Simulation summary

According to r2SCAN+rVV10, Bi5Sb3 [Cm] has a plasma frequency of 0.89 eV, a rms Fermi velocity of 4.74 ×10⁵ m/s, a resistivity times mean free path of 317 ×10⁻¹⁶ Ω m², a lowest plasma frequency of 0.84 eV, a highest plasma frequency of 0.98 eV and a resistivity times mean free path along best axis of 262 ×10⁻¹⁶ Ω m². According to r2SCAN meta-GGA, a Hf2Au(10-10) slab [P63/mmc, #194] has a work function of 4.2 eV. At the r2SCAN meta-GGA level, a LaSn3 contact to Si(110) shows an interface energy of 0.84 J/m². At the r2SCAN meta-GGA level, NbCoAuZn [P4mm] shows an interband ε2 (3 eV) of 15 and an interband ε2 (5 eV) of 10. At the r2SCAN meta-GGA level, Au2InSn2 [P21/m, #11] shows a reflectance (450 nm) of 78 %, a reflectance (550 nm) of 79 %, a reflectance (633 nm) of 77 % and a reflectance (650 nm) of 77 %. At the r2SCAN meta-GGA level, MgZn5CdO7 [Cm, #8] shows a hole mass (harmonic mean over directions) of 0.637 m_e, a highest zone-centre vibration of the computed cell of 597.0 cm⁻¹ and an energy of mixing from MgZn6O7 and MgCd6O7 in the Imm2 structure of 7.489 meV/atom. According to r2SCAN meta-GGA, SrSeO3 [P1] has a hole mass (at 7° from [110]) of 22 m_e. According to r2SCAN0, Reuss's bound, as under hydrostatic pressure, YAB (yttrium aluminium borate) [R32, #155] has a bulk modulus of 206 GPa. At the r2SCAN meta-GGA level, Zn2Ga8Al3 [Cmmm, #65] shows an interband ε2 (3 eV) of 10 and an interband ε2 (5 eV) of 2.3. At the r2SCAN with spin–orbit coupling level, MnFe6B2 [Immm, #71] shows a spin magnetisation of 2.21 T. According to HSE06 hybrid DFT, Rh3IrPt4 [I4/mmm, #139] has a theoretical band gap of 0.0 eV. According to r2SCAN with spin–orbit coupling, holes in the valence band of columbite-type tin(IV) oxide has a Seebeck coefficient at 900 K (doping 1e+18 per cm³) of 929 μV/K, a Seebeck coefficient at 900 K (doping 1e+19 per cm³) of 731 μV/K, a Seebeck coefficient at 900 K (doping 1e+20 per cm³) of 533 μV/K and a Seebeck coefficient at 900 K (doping 1e+21 per cm³) of 334 μV/K. At the r2SCAN meta-GGA level, SrIrSiO6 [P312, #149] shows a sizes of spin moments (with spin-orbit coupling, Ir) of 0.99 μB and a sizes of spin moments (with spin-orbit coupling, O) of 0.16 μB. According to r2SCAN+rVV10, the (111) surface of Rb2TiBr6 [Fm-3m] (ending in RbBr3 over Ti) has a tensile surface stress averaged over directions of 0.1 N/m. At the r2SCAN meta-GGA level, wurtzite aluminium antimonide (temperature: 900, carriers: electrons, doping: 19) shows a polar phonon's effective energy of 41 meV and a longitudinal modulus, as AMSET was given it of 98 GPa. At the r2SCAN meta-GGA level, Ti6MoZn5 [Cmmm, #65] shows a reflectance (450 nm) of 54 %, a reflectance (550 nm) of 54 %, a reflectance (633 nm) of 54 % and a reflectance (650 nm) of 54 %. At the r2SCAN+rVV10 with HSE06 band edges level, R-3c TeO3(01-12) on Pnma Ca2Sn(100) shows a valence offset (film less substrate) of -3.51 eV and a conduction offset (film less substrate) of -0.74 eV. According to r2SCAN meta-GGA, Ni3Si (trinickel silicide) [I4/mmm, #139] has a volume of 10 Å³/atom. According to r2SCAN with HSE06 band edges, N on O's site in celestine (SrSO4) [Pnma] (site 8d at 0.08 0.02 0.81, in the growth that favours it most) has a formation energy with Fermi level in mid gap of 2.30 eV. According to r2SCAN+rVV10 and r2SCAN, Ba2LaInSe5 [Cmc21, #36] has an elastic constant (C44) of 18.5 GPa, an elastic constant (C55) of 33.2 GPa and an elastic constant (C66) of 23.7 GPa. According to r2SCAN meta-GGA, ScAlTeO6 [P-31c] (at 600 K) has a frequency below which heat is carried in 100 nm grains (50%) of 116 cm-1 and a frequency below which heat is carried in 100 nm grains (90%) of 311 cm-1. According to r2SCAN meta-GGA, Mg4P6N12Te [I-43m, #217] has an elastic constant (C11) of 226 GPa, an elastic constant (C12) of 117 GPa and an elastic constant (C44) of 92.3 GPa. At the r2SCAN+rVV10 and r2SCAN level, Mo3Se2S4 [P3m1, #156] shows a hole Frohlich coupling of 0.021, a hole polaron binding of 0.81 meV and a hole polaron mass of 0.89 m_e. At the r2SCAN meta-GGA level, Pd7ZnBi2As2 [C2/m, #12] shows an interband ε2 (3 eV) of 11 and an interband ε2 (5 eV) of 5.1. At the HSE06 hybrid DFT level, Zn7O2(AsO6)(AsO4) [Imma, #74] shows a theoretical band gap of 2.7 eV. According to r2SCAN+rVV10, C6H6N2S [P21/c] has an elastic constant (C46) of 1.7 GPa. According to r2SCAN meta-GGA, Ca3Pt3Tl2Pb [Amm2, #38] has a volume of 23 Å³/atom. According to r2SCAN meta-GGA, β-lithium orthoarsenate (temp. 300 K) has a cubic forces at classical thermal displacements percent of harmonic of 18, a four phonon percent of heat carrying phonons scattering of 5 and a tunnelling percent of conductivity of 2. At the r2SCAN meta-GGA level, ordered Hf0.5Ti0.5O2 [P21212, #18] (temp. 300 K) shows a lattice thermal conductivity of 4.9 W/(m K), an isotopically pure lattice thermal conductivity of 4.9 W/(m K), a lattice thermal conductivity in 100 nm grains of 3.5 W/(m K), a lattice thermal diffusivity of 1.8 mm²/s, an isochoric heat capacity of 2.79 MJ/(m³ K) and a heat capacity weighted anharmonic linewidth percent of frequency of 3.3. At the DFT (PBEsol) level, HfPbSi2CGe3 [Cm, #8] shows a volume of 20 Å³/atom. At the r2SCAN+rVV10 level, I41/amd Sn(100) on R-3m As(0001) shows a work of separation of 0.537 J/m², a shortest distance across of 3.21 Å and a contact potential of -0.285 eV. According to r2SCAN meta-GGA, Ag2Au7Al2 [Imm2, #44] has a resistivity times mean free path along worst axis of 15.6 ×10⁻¹⁶ Ω m².